Calculated properties

DFT (r2SCAN) predicts that BaTiO3 in Amm2 has a volume of the unit cell of 130.2 Å³, a number of atoms in the cell of 10 and a volume per atom of 13.02 Å³.

DFT (r2SCAN) gives Al<sub>4</sub>ThC<sub>4</sub> in No. 87 a unit cell volume (Z = 2) of 225.4 Å³.

DFT-PBEsol predicts that LiSbO<sub>3</sub> in No. 167 has a unit cell volume (hexagonal axes, 30 atoms) of 313.8 Å³.

HSE06+D3 predicts that SnSe<sub>2</sub> in No. 137 has a unit-cell volume (Z = 2) of 167.8 Å³.

DFT (LDA) predicts that K2PbBr4 in C2/m has a unit cell volume of 453.8 Å³ and a number of formula units Z of 2.

r²SCAN+SOC predicts that MoV<sub>6</sub> in No. 148 has a volume of the conventional unit cell (hexagonal axes, 21 atoms) of 285.2 Å³.

DFT-PBEsol gives Ta2As3 in Pnma a volume of the unit cell (Z = 4) of 351.2 Å³.

DFT-PBEsol predicts that CdZnS2 in R3m has a cell volume V (hexagonal axes) of 261.9 Å³, a number of atoms in the cell of 12 and a volume per atom of 21.82 Å³.

DFT (r2SCAN) predicts that Y2SiMoO8 in I-4 has a volume of the unit cell of 278.8 Å³, a number of formula units Z of 2 and a volume per atom of 11.62 Å³.

DFT-PBE gives PdCu3 in Fm-3m a volume of the unit cell of 206.9 Å³, a number of atoms in the cell of 16 and a volume per atom of 12.93 Å³.

r²SCAN+D4 predicts that 3R-MoS2 in R3m has a volume of the unit cell (hexagonal axes) of 163.1 Å³ and a number of atoms in the cell of 9.

SevenNet-0 (machine-learned potential) predicts that hexagonal-diamond Ge in P63/mmc has a unit cell volume of 95.27 Å³ and a number of atoms in the cell of 4.

r²SCAN+SOC gives trigonal MgAu2ZnSn in No. 156 a unit cell volume of 98.59 Å³ and a number of atoms in the cell of 5.

r²SCAN-L predicts that In<sub>2</sub>Al<sub>2</sub>V<sub>2</sub>Hf in No. 44 has a unit cell volume of 243.5 Å³, a number of atoms in the cell of 14 and a volume per atom of 17.39 Å³.

PET-MAD-S 1.6 (machine-learned potential) gives LaMgAg2In2 in P-3m1 a volume of the conventional unit cell of 140.5 Å³ and a number of atoms in the cell of 6.

DFT-PBEsol gives B2 ZnAu in No. 221 a cell volume V (Z = 1) of 30.65 Å³ and a volume per atom of 15.32 Å³.